First-principles data

According to r²SCAN+rVV10, La12GaSi5 in Immm has a magnetic moment of 0.00 μB/formula unit.

According to MGGAC, intermetallic V₂Au₃Zn in #123 has a net moment of 0.00 μB/formula unit.

At the HSE level, the barium indium aluminum oxide Ba₂InAlO₅ in #139 shows a magnetic moment of 0.00 μB per formula unit.

At the HSE level, GaRbSbH in #156 shows a magnetic moment of 0.00 μB/formula unit.

At the r²SCAN+D3(BJ) level, DyIBr in #11 (remark: another spin order may be lower) shows a magnetic moment per formula unit of 4.30 μB.

At the r²SCAN level, the praseodymium nickel arsenide PrNiAs in #194 (remark: 4f moments left out) shows a total magnetic moment per formula unit of 0.00 μB.

At the HSEsol level, cadmium telluride shows a magnetic moment of 0.00 μB/formula unit.

According to r²SCAN+rVV10, Ge₃Te₂Cl₂ in #166 has a total magnetic moment of 0.00 μB per formula unit.

According to HSE, the copper chromium selenide CuCr₅Se₈ in #216 has a magnetic moment per formula unit of 15.00 μB.

According to r²SCAN, Ir4PtB2 in P-3m1 has a net moment per formula unit of 0.00 μB.

At the r²SCAN+rVV10 level, the cesium beryllium manganese sulfide Cs₂BeMn₂S₄ in #134 shows a magnetic moment per formula unit of 0.00 μB.

At the r²SCAN level, the manganese cobalt hydride Mn₂Co₆H in #225 shows a magnetic moment of 17.6 μB per formula unit.

According to r²SCAN, IrAsSe in #198 has a magnetic moment of 0.00 μB per formula unit.

At the r²SCANh level, Pb2ThHfS6 in P21/c shows a net moment of 0.00 μB/formula unit.

According to r²SCAN, Al₅Ir₁₂Zr₉Cs₂Sb₂ in #115 (remark: the magnetic order is undecided) has a net moment of 5.34 μB/formula unit.

According to r²SCAN, Co₆Ge₂Si in #38 (remark: the magnetic order is undecided) has a total magnetic moment of 0.00 μB per formula unit.